First-principles data

quartz-type BAsO4 in P3_121 (T = 300 K) was studied in r²SCAN, where its intragrain lattice thermal conductivity along a for a grain size of 100 nm equals 5.0 W/(m K), its intragranular κ_lat along the b axis (grain size 100 nm) equals 5.0 W/(m K) and its phonon thermal conductivity in the c direction inside one 100 nm grain equals 8.7 W/(m K).

Within r²SCAN, tetragonal Sr2FeCrAsO3 in P4/nmm (T = 600 K) is found to have an intragrain lattice thermal conductivity along a for a grain size of 100 nm of 2.8 W/(m K), an intragranular κ_lat along the b axis (grain size 100 nm) of 2.8 W/(m K) and a phonon thermal conductivity in the c direction inside one 100 nm grain of 1.1 W/(m K).

Within r2SCAN+rVV10, monoclinic SiSe2 in P2_1/c (T = 600 K) is found to have an intragrain lattice thermal conductivity along a for a grain size of 100 nm of 0.42 W/(m K), an intragranular κ_lat along the b axis (grain size 100 nm) of 1.2 W/(m K) and a phonon thermal conductivity in the c direction inside one 100 nm grain of 1.7 W/(m K).

rhombohedral SrSi(BO3)2 in R-3 (T = 300 K) was studied in r²SCAN, where its intragrain lattice thermal conductivity along a for a grain size of 100 nm equals 9.7 W/(m K), its intragranular κ_lat along the b axis (grain size 100 nm) equals 9.7 W/(m K) and its phonon thermal conductivity in the c direction inside one 100 nm grain equals 3.4 W/(m K).

Within r2SCAN+rVV10, orthorhombic AsO2 in Pnma (T = 300 K) is found to have an intragrain lattice thermal conductivity along a for a grain size of 100 nm of 1.4 W/(m K), an intragranular κ_lat along the b axis (grain size 100 nm) of 3.6 W/(m K) and a phonon thermal conductivity in the c direction inside one 100 nm grain of 1.6 W/(m K).

Within r2SCAN+rVV10, monoclinic Mn2CrSe6 in C2/m (T = 600 K) (remark: metallic, and in good metals electrons carry most of the heat; the lattice part leaves out scattering by electrons, so may be too high) is found to have an intragrain lattice thermal conductivity along a for a grain size of 100 nm of 2.8 W/(m K), an intragranular κ_lat along the b axis (grain size 100 nm) of 6.5 W/(m K) and a phonon thermal conductivity in the c direction inside one 100 nm grain of 2.4 W/(m K).

rhombohedral CaIn2P2 in R-3m (T = 600 K) was studied in r2SCAN+rVV10, where its intragrain lattice thermal conductivity along a for a grain size of 100 nm equals 2.3 W/(m K), its intragranular κ_lat along the b axis (grain size 100 nm) equals 2.3 W/(m K) and its phonon thermal conductivity in the c direction inside one 100 nm grain equals 2.0 W/(m K).

Within r²SCAN, hexagonal La4MnOS6 in P6_3mc (T = 300 K) is found to have an intragrain lattice thermal conductivity along a for a grain size of 100 nm of 0.50 W/(m K), an intragranular κ_lat along the b axis (grain size 100 nm) of 0.50 W/(m K) and a phonon thermal conductivity in the c direction inside one 100 nm grain of 0.69 W/(m K).

monoclinic Mg2MnTe3 in Cc (T = 300 K) was studied in r2SCAN+rVV10, where its intragrain lattice thermal conductivity along a for a grain size of 100 nm equals 4.0 W/(m K), its intragranular κ_lat along the b axis (grain size 100 nm) equals 3.8 W/(m K) and its phonon thermal conductivity in the c direction inside one 100 nm grain equals 4.1 W/(m K).

monoclinic CuGeO3 in P2_1/c (T = 300 K) was studied in r²SCAN, where its intragrain lattice thermal conductivity along a for a grain size of 100 nm equals 6.7 W/(m K), its intragranular κ_lat along the b axis (grain size 100 nm) equals 7.3 W/(m K) and its phonon thermal conductivity in the c direction inside one 100 nm grain equals 8.7 W/(m K).

Within r²SCAN, CoCr2Se3S in Cm (at 600 K) is found to have an intragrain lattice thermal conductivity along a for a grain size of 100 nm of 1.1 W/(m K), an intragranular κ_lat along the b axis (grain size 100 nm) of 1.9 W/(m K) and a phonon thermal conductivity in the c direction inside one 100 nm grain of 1.5 W/(m K).

tetragonal In2GeSe in I-42d (T = 300 K) was studied in r2SCAN+rVV10, where its intragrain lattice thermal conductivity along a for a grain size of 100 nm equals 3.2 W/(m K), its intragranular κ_lat along the b axis (grain size 100 nm) equals 3.2 W/(m K) and its phonon thermal conductivity in the c direction inside one 100 nm grain equals 2.9 W/(m K).

trigonal WMoS4 in P-3m1 (T = 600 K) was studied in r2SCAN+rVV10, where its intragrain lattice thermal conductivity along a for a grain size of 100 nm equals 32 W/(m K), its intragranular κ_lat along the b axis (grain size 100 nm) equals 32 W/(m K) and its phonon thermal conductivity in the c direction inside one 100 nm grain equals 0.32 W/(m K).

Within r2SCAN+U, FeZr3F15 in R-3c (at 300 K) is found to have an intragrain lattice thermal conductivity along a for a grain size of 100 nm of 2.6 W/(m K), an intragranular κ_lat along the b axis (grain size 100 nm) of 2.6 W/(m K) and a phonon thermal conductivity in the c direction inside one 100 nm grain of 3.9 W/(m K).

monoclinic MnGa2MoO6 in C2/c (T = 600 K) was studied in r2SCAN+U, where its intragrain lattice thermal conductivity along a for a grain size of 100 nm equals 3.2 W/(m K), its intragranular κ_lat along the b axis (grain size 100 nm) equals 3.2 W/(m K) and its phonon thermal conductivity in the c direction inside one 100 nm grain equals 4.6 W/(m K).